Calculated properties

Q: What does r2SCAN shifted to the HSE06 gap give for BiRb3Sb2O6 (P-3m1)?
A: The refractive index at long wavelengths is 2.05, the electronic permittivity is 4.22, the refractive index at 589 nm is 2.20, the birefringence at long wavelengths is 0.100, the birefringence at 589 nm is 0.178 and the onset of direct absorption at 1 per μm is 2.45 eV.

Task: estimate the r2SCAN+rVV10 shifted to the HSE06 gap result for NbKS4 (C2/c).
Answer: refractive index at 589 nm (at 19° from a) 2.58, refractive index at 589 nm (along b) 2.71 and refractive index at 589 nm (at 16° from c) 3.40